First-principles data

| crystal | space group | case | method | remark | result |
|---|---|---|---|---|---|
| IrNiAgF₆ | P3̄1c | - | HSE06 | - | theoretical energy gap 3.89 eV |
| AcAsSe | Pnma | - | HSE06 | - | theoretical energy gap 1.03 eV |
| Ba2PdAuP2 | P-6m2 | - | r2SCAN+rVV10 | - | mean atoms-in-molecules (AIM) charge on Ba 1.33 e; mean atoms-in-molecules (AIM) charge on Pd -0.46 e; mean atoms-in-molecules (AIM) charge on Au -0.53 e; mean atoms-in-molecules (AIM) charge on P -0.83 e |
| YLiFr₂I₆ | Fm3̄m | - | r2SCAN+rVV10 | - | energy offset between the first and second valence bands 0.00 eV |
| HfVS₄ | P6̄m2 | using the WHfS₄ cell parameters | rVV10 | - | lowest zone-center optical phonon frequency (negative if imaginary) 20.15 1/cm |
| Ge₀.₃₃₃Si₂.₆₆₇N₄ | P6₃/m | disordered solid solution | HSE06 | - | theoretical E_gap with SO coupling 5.63 eV; theoretical smallest direct gap 5.83 eV |
| (110) Ti₃CN₂ surface | Cmcm | 8.0-Å-thick slab | PBEsol | - | E_surf 2.33 J/m2 |
| (010) Ni₂CoTe₂ surface | Ibam | 10.4-Å-thick slab | r2SCAN+rVV10 | - | DOS near E_F (about ±0.2 eV) 0.690 states/eV per atom |
| AgGaP2S6 | C2 | electrons | r2SCAN + SOC | - | 900 K Seebeck coefficient when doped to 1e+18 carriers per cubic centimeter -581 uV/K; 900 K Seebeck coefficient when doped to 1e+19 carriers per cubic centimeter -387 uV/K; 900 K Seebeck coefficient when doped to 1e+20 carriers per cubic centimeter -213 uV/K; 900 K Seebeck coefficient when doped to 1e+21 carriers per cubic centimeter -101 uV/K |
| NiAl (nickel monoaluminide) | P2₁3 | - | HSE06 | - | DOS near E_F (about ±0.2 eV) 0.243 states/eV per atom |
| PdCo₂CsCl₈ | R3̄ | - | r2SCAN+U+rVV10 | - | closest Co–Cl contact distance 2.20 Å; closest Pd–Cl contact distance 2.42 Å; closest Cs–Cl contact distance 3.59 Å |
| MgLi₆O₄ | P4₂/nmc | - | r2SCAN | - | ΔE_f -2.14 eV/atom |
| delafossite RhAgO₂ | R3̄m | - | r2SCAN + SOC | The undoped crystal's own electrons and holes change the coefficient by 10 μV/K or more up to 10¹⁸ per cm³ at 600 K and up to 10¹⁹ at 900 K, and the second set's often at heavier doping and lower temperature too. Those values, of which some even have their sign reversed, hang on the gap, and on giving electrons and holes the same relaxation time. r2SCAN usually makes a gap too narrow. HSE06 gives these bands a gap of 2.12 eV | n_i(600 K) 1.2e+17 cm^-3; n_i(900 K) 3.6e+18 cm^-3 |
| SnNiF₄ | C2 | - | r2SCAN+U+rVV10 | - | avg. Bader vol. (Ni) 8.8 Å³; avg. Bader vol. (Sn) 21.0 Å³; avg. Bader vol. (F) 13.2 Å³ |
| pyrite-type lead(IV) oxide | - | +0.5% (001) biaxial strain | MACE-MPA-0 (machine-learned potential) | - | strain energy E_s 0.450 meV atom⁻¹; mean in-plane normal stress in the tension-positive convention 1.055 GPa |
| PbHgBr2 | R-3m | - | r2SCAN+rVV10 | - | in-plane electron effective mass m*_ab 0.32 m0; c-axis electron effective mass 0.65 m0 |
| P₂O₅ (phosphorus(V) oxide) | P4₁22 | (001) face | r2SCAN | - | surface IP 8.50 eV |
| Pr3Os | Pnma | - | r2SCAN | - | optical reflectivity R at 450 nm 59 %; optical reflectivity R at 550 nm 57 %; optical reflectivity R at 633 nm 56 %; optical reflectivity R at 650 nm 56 % |
| InBaNa₂F₈ | P2/m | - | HSE06 | - | theoretical energy gap 2.65 eV |
| Ir₂Si on Si(111), with B segregation | - | - | r2SCAN with HSE06 band edges | this method failed its lab check | Schottky barrier to the conduction band 0.85 eV; Schottky barrier to the valence band 0.27 eV |
| Fe2Pt5Ge | Pbam | - | r2SCAN | - | mean atoms-in-molecules (AIM) charge on Fe 0.94 e; mean atoms-in-molecules (AIM) charge on Pt -0.52 e; mean atoms-in-molecules (AIM) charge on Ge 0.73 e |
| double perovskite TaLa₂NaO₆ | - | shear strain of +2.25% between the [010] and [100] directions | HSE06 | - | lowest zone-center optical phonon frequency (negative if imaginary) 59.03 1/cm |
| K2SrP2O7 | P21/c | - | r2SCAN | - | closest P–O contact distance 1.52 Å; closest Sr–O contact distance 2.46 Å; closest K–O contact distance 2.73 Å |
| Al₄Pd₆La | P6̄m2 | - | r2SCAN | - | EFG tensor eigenvalue V_zz for La -5.42 ×10²¹ V/m²; La quadrupolar asymmetry parameter η_Q 0.00; abs(C_Q) for La 27.0 MHz; highest zero-field quadrupole resonance frequency of the La nuclei 5.78 MHz |
| orthorhombic perovskite terbium orthoferrite | - | for T = 600 K | r2SCAN+U | - | 100 × F_cubic/F_harmonic at classical thermal displacements 20; percent 4-phonon contribution to τ⁻¹ of heat-carrying phonons 14; wave-like tunneling share of κ_L in percent 22 |
| Au₃Ca₂ | Cmcm | - | r2SCAN | - | number of electrons in occupied 5d states per Au atom 9.8; DOS-weighted average of E − E_F over occupied Au 5d states -4.57 eV |
| LN-type zinc metastannate | - | Sn on the Zn site, defect formation energy minimized over growth conditions | r2SCAN with HSE06 band edges | further charges may be stable | E_form (E_F at midgap) -2.18 eV |
| (210) rock salt strontium sulphide surface | - | outermost layer half a plane of SrS, subsurface SrS, from the bulk band edges | r2SCAN+rVV10 | - | E_vac − E_CBM 2.04 eV |
| Ga₂Au₃Te₄ | C2/c | - | r2SCAN+rVV10 | - | ΔE_f -0.12 eV/atom |
| cubic disodium tungstate | - | - | rev-vdW-DF2 | - | theoretical smallest direct gap 5.02 eV |
| CdK₃B₅O₁₀ | P2₁/c | - | r2SCAN+rVV10 | it relaxed far from the starting structure | a 7.503 Å; b-axis length 18.582 Å; length of lattice vector c 8.333 Å; unit-cell angle β 120.90 ° |
| Sr₂V₀.₄₆₇Ir₀.₅₃₃O₄ | I4/mmm | disordered solid solution | r2SCAN+U | One of its two starts of the spins gave no result, and may have been far lower, so its energies are only upper limits | mixing enthalpy ΔH_mix -18.8 meV atom⁻¹; ΔH_mix/[x(1 − x)] -0.530 eV per shared site; net magnetic spin moment μ_spin 0.03 μ_B/atom; mass density 6.44 g/cm³; relative excess volume V^E/V_Vegard -1.0 % |